At the GGA-PBEsol level, intermetallic CrPt6Sn (space group P4/mmm) shows a volume of 15.2 Å³ per atom.